ZrTi2Pd3 (space group P4/mmm) by r2SCAN => ε2 at 0.5 eV excluding the intraband (Drude) term 115, ε2 at 0.75 eV excluding the intraband (Drude) term 58, ε2 at 1 eV excluding the intraband (Drude) term 38, ε2 at 1.25 eV excluding the intraband (Drude) term 28, ε2 at 1.5 eV excluding the intraband (Drude) term 22, ε2 at 2 eV excluding the intraband (Drude) term 13
Sc2Ge2O7 (space group P43212) by r2SCAN => density ρ 4.539 g/cm³, average nearest-neighbor distance 1.813 Å, cell parameter a 6.550 Å, lattice parameter c 11.84 Å, mean distance between the scandium site and the 7 closest atoms 2.198 Å
triclinic C10H5ClO3 (space group P-1) by r2SCAN+rVV10 => electron effective mass along a direction 3° from [101] 2.2 m0, effective electron mass at 8° to the b* axis 16 m0, electron effective mass along a direction 16° from [10−1] 46 m0
rock-salt SrSe (space group Fm-3m), lithium substitutional on strontium (Li(Sr)) by r2SCAN+rVV10 with HSE06 band edges (remark: further charges may be stable) => no-phonon line energy for electron trapping by the defect in charge state 0 2.57 eV, Franck–Condon shift for electron capture at charge 0 0.43 eV, mean phonon energy ħω for electron capture at q = 0 21 meV, lower bound on the electron–phonon coupling strength (Huang–Rhys S) for electron capture at defect charge 0 20.1, classical barrier for nonradiative electron capture in the 0 charge state 2.68 eV, luminescence band maximum for radiative capture of an electron by the defect with charge 0 2.14 eV
tetragonal InY2La (space group P4/mmm) by r2SCAN => bulk modulus B 38 GPa
tetragonal Rh3Ir (space group I4/mmm), (100) surface, 3.8 Å thick film by PBEsol => surface energy σ 2.9 J m⁻²
KNbTe2 (space group P63/mmc) by PBEsol => elastic-constant Debye temperature TD 251.1 K
orthorhombic MoSi3C4 (space group Fmm2) by PBEsol+DMFT => long-time d-shell moment in the paramagnet (maximum over sites) 1.501 μ_B, maximum short-time (τ = 0) d-shell moment 2.153 μ_B
orthorhombic OsB2 (space group Pmmn) by r2SCAN + SOC (remark: The undoped crystal's own electrons and holes change the coefficient by 10 μV/K or more up to 10²¹ per cm³ at 300 K, up to 10²¹ at 600 K and up to 10²¹ at 900 K, and the second set's often at heavier doping and lower temperature too. Those values, of which some even have their sign reversed, hang on the overlap, and on giving electrons and holes the same relaxation time. r2SCAN can close a real gap. HSE06 gives these bands no gap) => intrinsic Scc(300 K) -8 uV/K, intrinsic Scc(600 K) -15 uV/K, intrinsic Scc(900 K) -20 uV/K
trigonal Ga2Pd2ScY (space group P-3m1), (11-20) surface, 6.6 Å thick film by r2SCAN => electronic DOS in a window of about ±0.2 eV centered on the Fermi energy 0.920 states/eV per atom
orthorhombic CoZrSc2 (space group Pnma) by PBEsol => bulk modulus B 87 GPa
Cs3HgI3 (space group R-3) by r2SCAN+rVV10 => energy above the ground-state hull 141 meV atom⁻¹, atomization energy per atom 2.47 eV atom⁻¹, density ρ 3.89 g/cm³, formation energy per atom including spin-orbit coupling -1.381 eV atom⁻¹
monoclinic NpKRb2Cl6 (space group P21/c) by r2SCAN+U => energy above the ground-state hull 21 meV atom⁻¹, density ρ 3.20 g/cm³
P63/mmc NbSe2(0001) on C2/m ZnV2O6(201) by r2SCAN+rVV10 with HSE06 band edges (remark: this method failed a lab check: a barrier's change between two metals on one substrate) => electron injection barrier 0.589 eV, hole injection barrier 2.99 eV
orthorhombic SiS2 (space group Ibam), at 300 K by r2SCAN+rVV10 => median vg of heat-carrying phonons along the direction of lowest κ 1.4 km/s, median heat-carrier lifetime in the least thermally conductive direction 4.9 ps
AgAlO2 (space group P63/mmc), Nb substituting for Al, 1 in 8 by PBEsol => ΔE_sub 3.3 eV